DFT results

Ca₃SrNb₂O₉ (P3̄m1) by DFT (r2SCAN) => unit cell volume 225.4 Å³, number of formula units Z 1
Ca₃Cu₄Si₄ (Immm) by DFT (r2SCAN) => unit cell volume 398.0 Å³, number of formula units Z 2
Zr₄O₄TeS₃ (I4mm) by SevenNet-0+D3(BJ) (machine-learned potential) => unit cell volume (Z = 2) 387.4 Å³
KCrH3 (Pm-3m) by r²SCAN+rVV10 => unit cell volume 57.95 Å³, number of formula units Z 1
Na₂NiO₂ (R3̄m) by SevenNet-0 (machine-learned potential) => unit cell volume (hexagonal axes, Z = 3) 248.8 Å³
CdMoO₃(SO₄) (P2₁) by DFT (r2SCAN) => unit cell volume (Z = 2) 347.8 Å³
PbSnC₂ (P3m1) by DFT (PBEsol) => unit cell volume 136.4 Å³, number of formula units Z 2
ordered Mg₀.₁₂₅Zn₀.₈₇₅S₀.₁₂₅Se₀.₈₇₅ (P3m1) by r²SCAN+rVV10 => unit cell volume (16 atoms) 359.6 Å³, volume per atom 22.47 Å³
AcAg₂BSe₄ (I222) by vdW-DF2 => unit cell volume 410.4 Å³, number of atoms in the cell 16
YGaO3 (R32) by PET-MAD-S 1.6 (machine-learned potential) => unit cell volume (hexagonal axes) 361.5 Å³, number of atoms in the cell 30
MnCoTe₂ (P3̄m1) by PET-OMat-S (machine-learned potential) => unit cell volume 79.80 Å³, number of atoms in the cell 4
KBaTi₂O₆ (P4/mmm) by SevenNet-0 (machine-learned potential) => unit cell volume 128.3 Å³, number of formula units Z 1
pyrochlore Sn₂Ta₂O₇ by rev-vdW-DF2 => unit cell volume (Z = 8) 1214 Å³
Cu4SnSb (P4mm) by SevenNet-l3i5 (machine-learned potential) => unit cell volume 98.44 Å³, number of atoms in the cell 6
LiZnAs (P6₃/mmc) by PET-OMAD-S (machine-learned potential) => unit cell volume 105.9 Å³, number of formula units Z 2
CdZn2HgSTe3 (Amm2) by MACE-MPA-0 (machine-learned potential) => unit cell volume 486.9 Å³, number of formula units Z 2
ordered Sc₀.₂₅Ga₀.₂₅In₀.₅N (Pm) by DFT (PBEsol) => unit cell volume (8 atoms) 112.4 Å³
K2SnCl6 (P21/c) by DFT (PBEsol) => unit cell volume 504.6 Å³, number of atoms in the cell 18
LaAu₄Al₃ (P4/mmm) by PET-OMat-S (machine-learned potential) => unit cell volume 163.3 Å³, number of formula units Z 1, volume per atom 20.41 Å³
Pt4GeSi (P-6m2) by DFT (r2SCAN) => unit cell volume (6 atoms) 91.93 Å³
PtZr3S6Se2 (R-3m) by hybrid DFT (HSE06) => unit cell volume (hexagonal axes, Z = 3) 839.5 Å³
RbLiY₂O₄ (R3m) by DFT (r2SCAN) => unit cell volume (hexagonal axes) 364.8 Å³, number of formula units Z 3
Sr₂OsO₃ (Immm) by DFT (r2SCAN) => unit cell volume (Z = 2) 181.9 Å³
BaPdO₃ (P6₃mc) by hybrid DFT (HSE06) => unit cell volume (10 atoms) 151.0 Å³, volume per atom 15.10 Å³